Computed values

Sc$_{2}$NiPtBi$_{2}$ (space group Pm, No. 6)
functional: r²SCAN
E$_{hull}$: 12 meV atom⁻¹
cohesive energy: 4.69 eV/atom
theoretical density: 9.84 g/cm³
heat of formation with spin-orbit effects included: -0.815 eV/atom

LaLuO$_{3}$ (space group R-3, No. 148)
functional: r²SCAN
E$_{hull}$: 74 meV atom⁻¹
cohesive energy: 7.07 eV/atom
theoretical density: 7.75 g/cm³